Computed values

Compound, Symmetry, Method, Result
Pb3S2Te, Cmmm, LDA, unit cell volume (Z = 4) 664.4 Å³
chalcopyrite ZnGeSb2, I-42d, HSE06, volume of the conventional unit cell 458.1 Å³; number of atoms in the cell 16; volume per atom 28.63 Å³
ilmenite-type ZnSnO3, R-3, r²SCAN, conventional cell volume (hexagonal axes) 341.9 Å³; number of formula units Z 6; volume per atom 11.40 Å³
SnS2, Pa-3, MACE-MPA-0 (machine-learned potential), unit cell volume 263.0 Å³; number of formula units Z 4